First-principles data

- NbRuSi in Pnma, No. 62: DFT-r2SCAN stiffness matrix element C44 122 GPa, stiffness matrix element C55 121 GPa, stiffness matrix element C66 117 GPa
- Fe₅Al₈(110) in I4̄3m, No. 217: DFT-r2SCAN E_surf 1.50 J/m²
- Sn₂IrO₆ in Pmn2₁, No. 31: r2SCAN+rVV10 ρ 8.41 g/cm^3, E_compound − E_competing phases 31 meV per atom, cohesive energy 5.11 eV per atom, density of states at the Fermi energy 0.17 per eV per atom
- LaAlIrO₆ in P3̄1c, No. 163: DFT-r2SCAN mean atoms-in-molecules (AIM) basin volume for La 19.1 Å^3, mean atoms-in-molecules (AIM) basin volume for Al 3.2 Å^3, mean atoms-in-molecules (AIM) basin volume for Ir 10.6 Å^3, mean atoms-in-molecules (AIM) basin volume for O 13.8 Å^3